AlNb3N4 (space group Pm-3m, cubic) | r2SCAN | cell volume V (8 atoms) 85.14 Å³
Eu2SiN3 (space group Cmce, orthorhombic) | r²SCAN+rVV10 | cell volume V 661.9 Å³ | number of atoms in the cell 48 | volume per atom 13.79 Å³
Ac2C2N (space group I41/amd) | r²SCAN+rVV10 | cell volume V (20 atoms) 390.0 Å³ | volume per atom 19.50 Å³
Al4NbTi (space group Amm2, orthorhombic) | PBE | cell volume V 196.3 Å³ | number of formula units Z 2 | volume per atom 16.36 Å³